[r2SCAN] CMn₁₂N₃Zn₄ in P4/mmm, No. 123: electrons per atom (filled shells, Mn 3d) = 5.6, band centre from the Fermi level (filled shells, Mn 3d) = -3.03 eV, electrons per atom (filled shells, Zn 3d) = 10, band centre from the Fermi level (filled shells, Zn 3d) = -7.53 eV, electrons per atom (filled shells, C 2p) = 3.6, band centre from the Fermi level (filled shells, C 2p) = -4.94 eV
[r2SCAN] Al₆La₂PdSi₄ in R-3m, No. 166: electrons per atom (filled shells, La 5d) = 2.2, band centre from the Fermi level (filled shells, La 5d) = -2.74 eV, electrons per atom (filled shells, La 4f) = 0.2, band centre from the Fermi level (filled shells, La 4f) = -1.94 eV, electrons per atom (filled shells, Pd 4d) = 9.3, band centre from the Fermi level (filled shells, Pd 4d) = -4.62 eV
[r2SCAN+rVV10] AgAsKRb in P2₁/m, No. 11: electrons per atom (filled shells, Rb 4p) = 6.0, band centre from the valence band top (filled shells, Rb 4p) = -11.92 eV, electrons per atom (filled shells, K 3p) = 6.0, band centre from the valence band top (filled shells, K 3p) = -14.56 eV, electrons per atom (filled shells, Ag 4d) = 9.8, band centre from the valence band top (filled shells, Ag 4d) = -3.95 eV
[r2SCAN] Fe₅Pd₆Pt in Immm, No. 71: electrons per atom (filled shells, Fe 3d) = 6.5, band centre from the Fermi level (filled shells, Fe 3d) = -3.43 eV, electrons per atom (filled shells, Pd 4d) = 9.3, band centre from the Fermi level (filled shells, Pd 4d) = -3.43 eV, electrons per atom (filled shells, Pt 5d) = 9.1, band centre from the Fermi level (filled shells, Pt 5d) = -3.34 eV
[r2SCAN] Cu₂LaRh in Pmmn, No. 59: electrons per atom (filled shells, Cu 3d) = 9.7, band centre from the Fermi level (filled shells, Cu 3d) = -2.95 eV
[r2SCAN] Co₈Zn₃Zr in P3m1, No. 156: electrons per atom (filled shells, Zr 4d) = 3.5, band centre from the Fermi level (filled shells, Zr 4d) = -2.74 eV, electrons per atom (filled shells, Co 3d) = 7.8, band centre from the Fermi level (filled shells, Co 3d) = -2.79 eV, electrons per atom (filled shells, Zn 3d) = 10, band centre from the Fermi level (filled shells, Zn 3d) = -7.42 eV
[r2SCAN+U] Yb2FeSbO7 in Imma: electrons per atom (filled shells, Sb 5s) = 0.7, band centre from the valence band top (filled shells, Sb 5s) = -8.78 eV, electrons per atom (filled shells, Sb 5p) = 1.1, band centre from the valence band top (filled shells, Sb 5p) = -5.65 eV, electrons per atom (filled shells, O 2p) = 5.0, band centre from the valence band top (filled shells, O 2p) = -3.22 eV
[r2SCAN] Si₄Y₃ in Cmcm, No. 63: electrons per atom (filled shells, Y 4d) = 2.2, band centre from the Fermi level (filled shells, Y 4d) = -2.28 eV, electrons per atom (filled shells, Si 3p) = 2.9, band centre from the Fermi level (filled shells, Si 3p) = -3.00 eV
[r2SCAN] CeYS2F2 in P4mm: electrons per atom (filled shells, Ce 5d) = 1.3, band centre from the Fermi level (filled shells, Ce 5d) = -4.48 eV, electrons per atom (filled shells, Ce 4f) = 1.2, band centre from the Fermi level (filled shells, Ce 4f) = -0.51 eV, electrons per atom (filled shells, Y 4d) = 1.2, band centre from the Fermi level (filled shells, Y 4d) = -4.48 eV
[r2SCAN] Rh₃TaTi₄ in P4/mmm, No. 123: electrons per atom (filled shells, Ti 3d) = 2.8, band centre from the Fermi level (filled shells, Ti 3d) = -2.39 eV, electrons per atom (filled shells, Ta 5d) = 4.1, band centre from the Fermi level (filled shells, Ta 5d) = -1.84 eV, electrons per atom (filled shells, Rh 4d) = 8.3, band centre from the Fermi level (filled shells, Rh 4d) = -3.58 eV
[r2SCAN+U] F₆NiSi in P-31c, No. 163: electrons per atom (filled shells, Ni 3d) = 8.1, band centre from the valence band top (filled shells, Ni 3d) = -1.41 eV, electrons per atom (filled shells, Si 3p) = 0.6, band centre from the valence band top (filled shells, Si 3p) = -5.20 eV, electrons per atom (filled shells, F 2p) = 5.7, band centre from the valence band top (filled shells, F 2p) = -2.91 eV
[r2SCAN] BaGePt in P2₁3, No. 198: electrons per atom (filled shells, Ge 4p) = 3.3, band centre from the Fermi level (filled shells, Ge 4p) = -2.76 eV
[r2SCAN] F₇H₄NSnZr in Pmna, No. 53: electrons per atom (filled shells, N 2p) = 4.2, band centre from the valence band top (filled shells, N 2p) = -7.73 eV, electrons per atom (filled shells, H 1s) = 0.4, band centre from the valence band top (filled shells, H 1s) = -7.81 eV, electrons per atom (filled shells, Zr 4d) = 1.5, band centre from the valence band top (filled shells, Zr 4d) = -5.26 eV
[r2SCAN] Lu2GaSbO7 in Imma: electrons per atom (filled shells, O 2p) = 5.0, band centre from the valence band top (filled shells, O 2p) = -2.80 eV
[r2SCAN] C₂Ga₂TaTi₃ in P3m1, No. 156: electrons per atom (filled shells, Ti 3d) = 2.8, band centre from the Fermi level (filled shells, Ti 3d) = -2.35 eV, electrons per atom (filled shells, Ta 5d) = 3.9, band centre from the Fermi level (filled shells, Ta 5d) = -3.19 eV, electrons per atom (filled shells, Ga 4s) = 1.2, band centre from the Fermi level (filled shells, Ga 4s) = -6.01 eV
[r2SCAN] GeHMnNd in P4/nmm, No. 129: electrons per atom (filled shells, Nd 5d) = 2.1, band centre from the Fermi level (filled shells, Nd 5d) = -3.34 eV, electrons per atom (filled shells, Mn 3d) = 5.5, band centre from the Fermi level (filled shells, Mn 3d) = -3.47 eV, electrons per atom (filled shells, Ge 4s) = 1.4, band centre from the Fermi level (filled shells, Ge 4s) = -9.07 eV
[r2SCAN+rVV10] C₁₅H₁₈O₄S in P-1, No. 2: electrons per atom (filled shells, S 3p) = 1.8, band centre from the valence band top (filled shells, S 3p) = -6.63 eV
[r2SCAN+rVV10] Ac₆CdS₁₄Si₂ in P3, No. 143: electrons per atom (filled shells, Cd 4d) = 10, band centre from the valence band top (filled shells, Cd 4d) = -7.58 eV, electrons per atom (filled shells, Ac 6d) = 1.8, electrons per atom (filled shells, Ac 5f) = 0.5, band centre from the valence band top (filled shells, Ac 5f) = -2.47 eV, electrons per atom (filled shells, Si 3p) = 2.2
[r2SCAN+rVV10] Cs₃Se₄Ta in Pnma, No. 62: electrons per atom (filled shells, Cs 5p) = 6.0, band centre from the valence band top (filled shells, Cs 5p) = -7.68 eV, electrons per atom (filled shells, Ta 5d) = 3.7, electrons per atom (filled shells, Se 4p) = 4.8, band centre from the valence band top (filled shells, Se 4p) = -1.23 eV
[r2SCAN+rVV10] C₆H₁₀N₂O₂ in P-1, No. 2: electrons per atom (filled shells, C 2p) = 2.6, band centre from the valence band top (filled shells, C 2p) = -5.03 eV, electrons per atom (filled shells, H 1s) = 0.6, band centre from the valence band top (filled shells, H 1s) = -5.36 eV, electrons per atom (filled shells, O 2p) = 4.7, band centre from the valence band top (filled shells, O 2p) = -2.89 eV
[r2SCAN] B₂CdFKO₆Zn₂ in P-31c, No. 163: electrons per atom (filled shells, B 2p) = 1.1, band centre from the valence band top (filled shells, B 2p) = -4.37 eV, electrons per atom (filled shells, O 2p) = 5.1, band centre from the valence band top (filled shells, O 2p) = -2.89 eV, electrons per atom (filled shells, F 2p) = 5.8, band centre from the valence band top (filled shells, F 2p) = -3.59 eV
[r2SCAN] Rb2ReO2F4 in Cmc21: electrons per atom (filled shells, F 2p) = 5.6, band centre from the valence band top (filled shells, F 2p) = -5.21 eV
[r2SCAN] Fe₈MnSc₃ in R3m, No. 160: electrons per atom (filled shells, Sc 3d) = 2.0, band centre from the Fermi level (filled shells, Sc 3d) = -1.47 eV, electrons per atom (filled shells, Mn 3d) = 5.6, band centre from the Fermi level (filled shells, Mn 3d) = -2.13 eV, electrons per atom (filled shells, Fe 3d) = 6.8, band centre from the Fermi level (filled shells, Fe 3d) = -1.99 eV
[r2SCAN] Al₂La₂NiPd₃ in P3m1, No. 156: electrons per atom (filled shells, La 5d) = 2.0, band centre from the Fermi level (filled shells, La 5d) = -2.45 eV, electrons per atom (filled shells, La 4f) = 0.2, band centre from the Fermi level (filled shells, La 4f) = -2.13 eV, electrons per atom (filled shells, Ni 3d) = 8.9, band centre from the Fermi level (filled shells, Ni 3d) = -1.72 eV
[r2SCAN+U] Nb₂NiO₆ in P-1, No. 2: electrons per atom (filled shells, Ni 3d) = 8.1, band centre from the valence band top (filled shells, Ni 3d) = -2.39 eV, electrons per atom (filled shells, Nb 4d) = 2.6, band centre from the valence band top (filled shells, Nb 4d) = -3.98 eV, electrons per atom (filled shells, O 2p) = 4.9, band centre from the valence band top (filled shells, O 2p) = -2.94 eV
[r2SCAN] Au₃Ga₅Sc₂ in Cmc2₁, No. 36: electrons per atom (filled shells, Ga 4p) = 2.4, band centre from the Fermi level (filled shells, Ga 4p) = -3.67 eV
[r2SCAN] AuBaGa₂Ir in P4/mmm, No. 123: electrons per atom (filled shells, Ba 5p) = 5.9, band centre from the Fermi level (filled shells, Ba 5p) = -14.44 eV, electrons per atom (filled shells, Ir 5d) = 8.1, band centre from the Fermi level (filled shells, Ir 5d) = -3.33 eV, electrons per atom (filled shells, Au 5d) = 9.8, band centre from the Fermi level (filled shells, Au 5d) = -4.37 eV
[r2SCAN] O₂Ru in P2₁/c, No. 14: electrons per atom (filled shells, Ru 4d) = 6.0, band centre from the Fermi level (filled shells, Ru 4d) = -3.77 eV, electrons per atom (filled shells, O 2p) = 4.8, band centre from the Fermi level (filled shells, O 2p) = -5.02 eV
[r2SCAN] AlPd₄Y₅ in P4/mmm, No. 123: electrons per atom (filled shells, Y 4d) = 2.0, band centre from the Fermi level (filled shells, Y 4d) = -2.32 eV, electrons per atom (filled shells, Pd 4d) = 9.3, band centre from the Fermi level (filled shells, Pd 4d) = -3.38 eV, electrons per atom (filled shells, Al 3p) = 2.3, band centre from the Fermi level (filled shells, Al 3p) = -1.95 eV
[r2SCAN+U] Ni₂O₈SrV₂ in R-3, No. 148: electrons per atom (filled shells, Ni 3d) = 8.2, band centre from the valence band top (filled shells, Ni 3d) = -2.41 eV, electrons per atom (filled shells, V 3d) = 2.9, band centre from the valence band top (filled shells, V 3d) = -3.38 eV, electrons per atom (filled shells, O 2p) = 4.9, band centre from the valence band top (filled shells, O 2p) = -2.59 eV
[r2SCAN] LaO₈TlW₂ in C2/m, No. 12: electrons per atom (filled shells, La 4f) = 0.2, band centre from the valence band top (filled shells, La 4f) = -2.59 eV, electrons per atom (filled shells, W 5d) = 3.1, band centre from the valence band top (filled shells, W 5d) = -4.58 eV, electrons per atom (filled shells, O 2p) = 4.8, band centre from the valence band top (filled shells, O 2p) = -2.85 eV
[r2SCAN] MoNi₃Zn₂ in P4/mmm, No. 123: electrons per atom (filled shells, Mo 4d) = 5.3, band centre from the Fermi level (filled shells, Mo 4d) = -3.00 eV, electrons per atom (filled shells, Ni 3d) = 9.0, band centre from the Fermi level (filled shells, Ni 3d) = -2.02 eV, electrons per atom (filled shells, Zn 3d) = 10, band centre from the Fermi level (filled shells, Zn 3d) = -7.53 eV